{"formula": "ZnMo6Te6", "sg": "C2", "xc": "r²SCAN+rVV10", "D(E_F) with spin-orbit interaction [per eV per atom]": 0.06}
{"formula": "monoclinic Ni3Sn4(100) contact on post-perovskite CaPtO3(011)", "xc": "r²SCAN+rVV10 with HSE06 band edges", "remark": "this method failed a lab check: a barrier's change between two metals on one substrate", "n-type SBH [eV]": 1.42, "p-type SBH [eV]": 1.68}
{"formula": "beryllium telluride", "sg": "P42/mnm", "xc": "PBEsol", "lowest zone-centre optic mode frequency (negative when imaginary) [cm-1]": 21.21, "Tr(κ_L)/3 at 300 K [W m⁻¹ K⁻¹]": 26.00, "κ_L (⊥ c, 300 K) [W m⁻¹ K⁻¹]": 20.39, "κ_ph ∥ c at 300 K [W m⁻¹ K⁻¹]": 37.22, "isotropic average of the lattice thermal conductivity tensor at 300 K in the absence of isotopic disorder [W m⁻¹ K⁻¹]": 31.06}
{"formula": "Ni3Sn2Sb", "sg": "Cmcm", "case": "(100) facet, d_slab = 5.9 Å", "xc": "PBEsol+DMFT", "maximum long-time d-shell magnetic moment in the paramagnetic phase [Bohr magnetons]": 0.058, "largest unscreened (instantaneous) d-shell local moment [Bohr magnetons]": 0.962, "mass enhancement m*/m": 1.227}
{"formula": "AgCoPdO4", "sg": "Imma", "case": "at 600 K", "xc": "r²SCAN+U", "phonon frequency at which cumulative κ_lat reaches 50% of the total [cm-1]": 78, "phonon frequency at which cumulative κ_lat reaches 90% of the total [cm-1]": 318}
{"formula": "BaSrAu", "sg": "P3m1", "xc": "r²SCAN+rVV10", "Sr quadrupolar coupling constant C_Q (absolute value) [MHz]": 6.54, "highest Sr NQR frequency [MHz]": 1.09}
{"formula": "Mg4Te3S", "sg": "Pmm2", "xc": "r²SCAN+rVV10", "density [g/cm³]": 3.51, "energy relative to competing phases [meV atom⁻¹]": 44, "crystal binding energy relative to isolated atoms [eV per atom]": 3.38}
{"formula": "Mg3ZnS2Te2", "sg": "Pmm2", "xc": "PET-MAD-S 1.6 (machine-learned potential)", "bulk modulus B_0 [GPa]": 47}